Calculated properties

Within r2SCAN+U, CaFeSn2O6 (P42/nmc) is found to have a phonon contribution to the Helmholtz free energy (T = 50 K) of 63 meV per atom, a phonon contribution to the Helmholtz free energy (T = 100 K) of 62 meV per atom, a phonon contribution to the Helmholtz free energy (T = 200 K) of 53 meV per atom, a phonon contribution to the Helmholtz free energy (T = 298 K) of 36 meV per atom, a phonon contribution to the Helmholtz free energy (T = 600 K) of -52 meV per atom and a phonon contribution to the Helmholtz free energy (T = 1000 K) of -225 meV per atom.

AgZn2GaSe4 (I-42m, no. 121) was studied in r2SCAN meta-GGA, where its phonon contribution to the Helmholtz free energy (T = 50 K) equals 26 meV per atom, its phonon contribution to the Helmholtz free energy (T = 100 K) equals 21 meV per atom, its phonon contribution to the Helmholtz free energy (T = 200 K) equals -3 meV per atom, its phonon contribution to the Helmholtz free energy (T = 298 K) equals -37 meV per atom, its phonon contribution to the Helmholtz free energy (T = 600 K) equals -187 meV per atom and its phonon contribution to the Helmholtz free energy (T = 1000 K) equals -444 meV per atom.